Calculations on the (111) surface plane of hafnium titanium germanide HfTi2Ge [Cmcm] with r²SCAN yield a work function of 3.83 eV.
Calculations on O4STe [Cc] with r²SCAN yield a bulk over shear modulus of 1.31, a longitudinal sound speed of 3.52 km/s, a transverse sound speed of 2.16 km/s, a mean sound speed of 2.39 km/s, a Debye temperature of 288 K and a minimum lattice thermal conductivity of 0.71 W/(m K).
With r²SCAN, we obtain for the (111) surface plane of alpha-PbO2-type zinc fluoride a surface energy of 0.63 J/m².
Calculations on Br3H3S3Ti2Zr [Cm] with PET-OMat-S+D3(BJ) (machine-learned potential) yield a volume of 15.9 Å³ per atom.
Calculations on Cs2NaPu3O12 [R-3m] with r2SCAN shifted to the HSE06 gap yield a refractive index at 589 nm (across c) of 2.44 and a refractive index at 589 nm (along c) of 2.07.
With r²SCAN, we obtain for Y2Au3Zn [Fmmm] a width of hyperbolic range of 0.00 eV and a mean interband ε2 from 800 to 2500 nm of 37.
With r²SCAN, we obtain for the zinc palladium fluoride Zn2PdF6 [P-31m] a net moment of 0.00 μB per atom.
Calculations on YMgRu [P21/c] with r²SCAN yield a reflectance (450 nm) of 56 %, a reflectance (550 nm) of 55 %, a reflectance (633 nm) of 58 % and a reflectance (650 nm) of 58 %.
Calculations on As3Hg3InSe9 [I222] with r2SCAN+rVV10 yield an energy of formation of -0.23 eV per atom.
Calculations on holes in LaO6SbSr2 [P21/c] with HSE06 with spin–orbit coupling yield a Seebeck coefficient at 300 K (doping 1e+18 per cm³) of 710 μV/K, a Seebeck coefficient at 300 K (doping 1e+19 per cm³) of 512 μV/K, a Seebeck coefficient at 300 K (doping 1e+20 per cm³) of 316 μV/K and a Seebeck coefficient at 300 K (doping 1e+21 per cm³) of 132 μV/K.
With DD-r2SCANH, we obtain for Cd2SeTe3Zn2 [Cm] a calculated smallest direct gap of 1.730 eV.
With r²SCAN, we obtain for the calcium gold arsenide CaAuAs [P63/mmc] a volume of 22.4 Å³ per atom.
With HSE, we obtain for the (210) surface plane of cadmium beryllium selenide Cd3BeSe4 [P-43m] (top layer Se, then 2 Cd, from the bulk band edges) a surface ionization energy of 6.44 eV.
Calculations on an As-on-Cu antisite (As_Cu) in AsCu4KS4 [P21] (position 2a, x/a = 0.42, y/b = 0.12, z/c = 0.87) with r2SCAN with HSE06 band edges yield a transition level above valence band (0/-1) of 1.39 eV, a transition level below conduction band (0/-1) of 0.85 eV, a transition level above valence band (-1/-2) of 1.54 eV and a transition level below conduction band (-1/-2) of 0.70 eV.
With r²SCAN, we obtain for intermetallic Hf2VIr3 [R-3m] a field gradient Vzz (Hf) of 3.09 ×10²¹ V/m², a field gradient's asymmetry (Hf) of 0.00, a quadrupole coupling size (Hf) of 252 MHz, a highest NQR line (Hf) of 53.9 MHz, a field gradient Vzz (V) of -3.22 ×10²¹ V/m² and a field gradient's asymmetry (V) of 0.00.
With r2SCAN+rVV10, we obtain for half-Heusler BiNdPd a mean on site force constant (Nd) of 125 N/m, a mean on site force constant (Pd) of 79 N/m and a mean on site force constant (Bi) of 113 N/m.
Calculations on NbRuSn [P-62m] with r²SCAN yield a mean interband ε2 from 800 to 2500 nm of 24.
Calculations on Co on the Si site (Co_Si) in zinc-blende silicon carbide with r2SCAN with HSE06 band edges yield a zero phonon line (hole capture at charge 0) of 1.42 eV, a relaxation energy (hole capture at charge 0) of 0.29 eV, a mean phonon energy (hole capture at charge 0) of 79 meV, a lower bound on the Huang Rhys factor (hole capture at charge 0) of 3.6, a classical barrier to nonradiative capture (hole capture at charge 0) of 1.13 eV and an emission peak if radiative (hole capture at charge 0) of 1.13 eV.
With r²SCAN, we obtain for intermetallic ScPdZn [Cmcm] a volume of 17.1 Å³ per atom.
With r²SCAN, we obtain for Mo on the Co site (Mo_Co) in iron cobalt germanide Fe2CoGe [F-43m] (substituted fraction x = 1/8) a substitution energy of 0.88 eV.
With r²SCAN, we obtain for C3N2OTi6 [C2/m] an elastic constant (C44) of 204 GPa, an elastic constant (C55) of 188 GPa, an elastic constant (C66) of 183 GPa, an elastic constant (C15) of 9.0 GPa, an elastic constant (C25) of -2.9 GPa and an elastic constant (C35) of -4.0 GPa.
Calculations on Ni3PS [P21/m] with r²SCAN yield a states at the Fermi level per eV per atom of its element (Ni 3d) of 0.86, a states at the Fermi level per eV per atom of its element (P 3p) of 0.42 and a states at the Fermi level per eV per atom of its element (S 3p) of 0.56.
Calculations on C10H18N2O3 [P21] with r2SCAN+rVV10 yield a mean electron mass of 19.00 electron masses.
With r²SCAN, we obtain for Ag2In2STe3 [C2] a band edge's slope at 300 K (valence edge at a fixed lattice) of -0.03 meV/K, a band edge's zero point shift (valence edge at a fixed lattice) of 13 meV and a band edge's shift at 300 K (valence edge at a fixed lattice) of -1 meV.
Calculations on Cs4Zn2SnSi [Amm2] with SevenNet-l3i5 (machine-learned potential) (remark: doubtful: it relaxed to a cell whose proportions differ from the given one's by over 8%) yield an energy of formation of -0.06 eV per atom.
With r²SCAN, we obtain for Hf3Zr2 [Cmcm] an elastic constant (C44) of 50.0 GPa, an elastic constant (C55) of 50.0 GPa and an elastic constant (C66) of 53.7 GPa.
With r²SCAN, we obtain for intermetallic MgAu11 [Cmmm] a resistivity times mean free path along worst axis of 11.5 ×10⁻¹⁶ Ω m².
Calculations on the calcium yttrium nitride CaY5N6 [C2/m] with r²SCAN yield a plasma frequency of 2.83 eV, a rms Fermi velocity of 2.83 ×10⁵ m/s, a resistivity times mean free path of 19.7 ×10⁻¹⁶ Ω m², a lowest plasma frequency of 2.74 eV, a highest plasma frequency of 2.94 eV and a resistivity times mean free path along best axis of 18.0 ×10⁻¹⁶ Ω m².
Calculations on the tantalum niobium sulfide TaNbS [P4/nmm] with r²SCAN yield a states at the Fermi level of 0.64 per eV per atom.
With r²SCAN, we obtain for the (210) surface plane of platinum tin telluride PtSnTe [P213] (top layer Sn, then Pt) a tensile surface stress averaged over directions of -0.1 N/m.
Calculations on the titanium germanide Ti3Ge [Pm-3m] with r²SCAN yield a mean Bader basin volume (Ti) of 13.3 Å³ and a mean Bader basin volume (Ge) of 23.9 Å³.
Calculations on the lanthanum platinum gold phosphide La2Pt4AuP3 [P-4m2] with r²SCAN yield a states at the Fermi level per eV per atom of its element (La 5d) of 0.50, a states at the Fermi level per eV per atom of its element (La 4f) of 0.11, a states at the Fermi level per eV per atom of its element (Pt 5d) of 0.40, a states at the Fermi level per eV per atom of its element (Au 5d) of 0.095 and a states at the Fermi level per eV per atom of its element (P 3p) of 0.45.